Computed values

Q: What does rVV10 give for Hf2VSe4Te2 (space group P3m1)?
A: The volume of the conventional unit cell (9 atoms) is 235.4 Å³ and the volume per atom is 26.16 Å³.

Q: What does r²SCAN give for Ti6Mo2Ge (space group R-3)?
A: The volume of the conventional unit cell (hexagonal axes, Z = 3) is 439.8 Å³ and the volume per atom is 16.29 Å³.

Q: What does GFN1-xTB (tight binding) give for InGa₃As₄ (space group P4̄m2, No. 115)?
A: The volume of the conventional unit cell is 194.9 Å³ and the number of atoms in the cell is 8.

Task: estimate the optB88-vdW result for Sb₂O₂Se (space group I4/mmm, No. 139).
Answer: volume of the conventional unit cell 181.2 Å³ and number of atoms in the cell 10

Q: What does r²SCAN give for ScMg₅Au₆ (space group Immm, No. 71)?
A: The volume of the conventional unit cell (24 atoms) is 429.1 Å³ and the volume per atom is 17.88 Å³.

Task: estimate the HSE result for Ru2Sn3Pb (space group Fmm2).
Answer: volume of the conventional unit cell 474.6 Å³ and number of formula units Z 4

Task: estimate the r²SCAN result for Sc₃GaO₆ (space group Ia3̄, No. 206).
Answer: volume of the conventional unit cell (80 atoms) 912.0 Å³ and volume per atom 11.40 Å³

Task: estimate the r²SCAN result for Lu₃BiO₆ (space group R3̄, No. 148).
Answer: volume of the conventional unit cell (hexagonal axes) 885.0 Å³ and number of formula units Z 6